DFT results

When LuRh5 (space group P6/mmm) is calculated with r2SCAN meta-GGA, the conventional cell volume is 98.22 Å³, the number of formula units Z is 1 and the volume per atom is 16.37 Å³.
When CaMoO4 (space group I41/amd) is calculated with r2SCAN meta-GGA, the conventional cell volume (24 atoms) is 357.4 Å³.
We ran MACE-MPA-0 (machine-learned potential) on Ta2Ru2RhCo3 (space group C2/m) and found that its unit cell volume (Z = 2) is 218.1 Å³.
We ran r²SCAN+U on CaCo3O5 (space group Cmcm) and found that its unit-cell volume is 371.5 Å³ and its number of atoms in the cell is 36.
We ran SevenNet-l3i5 (machine-learned potential) on K2NaSnOF5 (space group I4mm) and found that its cell volume V is 328.4 Å³ and its number of formula units Z is 2.
We ran r²SCAN0 on Ba9Ca17ScO27 (space group P3m1) and found that its unit-cell volume is 844.6 Å³, its number of formula units Z is 1 and its volume per atom is 15.64 Å³.
When NbZn (space group P4/nmm) is calculated with GGA-PBEsol, the cell volume V is 65.08 Å³ and the number of atoms in the cell is 4.
We ran MS2 on KLiNb2O6 (space group R3) and found that its conventional cell volume (hexagonal axes) is 380.7 Å³, its number of formula units Z is 3 and its volume per atom is 12.69 Å³.
We ran r²SCAN+U+rVV10 on KZnMnCl5 (space group C2/c) and found that its conventional cell volume is 811.2 Å³ and its number of formula units Z is 4.
We ran BLYP on InGaSb2 (space group P3m1) and found that its unit cell volume is 143.5 Å³, its number of formula units Z is 1 and its volume per atom is 35.87 Å³.
When Al2MoSe4 (space group C2/m) is calculated with r²SCAN+rVV10, the volume of the conventional unit cell (Z = 8) is 1261 Å³.
We ran PET-OMAD-S (machine-learned potential) on HgLi3 (space group Fm-3m) and found that its volume of the unit cell (16 atoms) is 268.5 Å³.
When ordered NbW1.5Mo0.5 (space group Imma) is calculated with r2SCAN meta-GGA, the volume of the unit cell (24 atoms) is 395.0 Å³.
We ran revPBE on CoPdO2 delafossite and found that its conventional cell volume (hexagonal axes, Z = 3) is 129.1 Å³.
When CuAl3 (space group Pm-3m) is calculated with r2SCAN meta-GGA, the unit cell volume (4 atoms) is 58.71 Å³ and the volume per atom is 14.68 Å³.
We ran DFT-LDA on Ca2ScRuO6 (space group Fm-3m) (remark: not the ground state; doubtful) and found that its cell volume is 469.7 Å³ and its number of atoms in the cell is 40.